formula; space group; method; result
C11H17NO3; P1; rVV10; conventional cell volume (32 atoms) 265.4 Å³
epsilon-Hf3N2; -; MS-PBEl; unit cell volume (hexagonal axes, 15 atoms) 206.3 Å³
Lu3Sc5S; P-62m; PBE; cell volume (9 atoms) 217.0 Å³
MgHgZn2Se4; I-42m; HSE06; "unit-cell volume (16 atoms) 405.9 Å³; volume per atom 25.37 Å³"
ZrTi2Te6; P-31m; r²SCAN+rVV10; "volume of the conventional unit cell (9 atoms) 256.7 Å³; volume per atom 28.52 Å³"
RbGeCl3; R3m; HSE06; cell volume (hexagonal axes, 15 atoms) 515.7 Å³
Sc2BiSe; P6_3/mmc; r²SCAN+rVV10; "unit-cell volume 186.2 Å³; number of atoms in the cell 8"
Sc2TeO6; P4_2/mnm; r2SCAN; "cell volume V 212.4 Å³; number of formula units Z 2"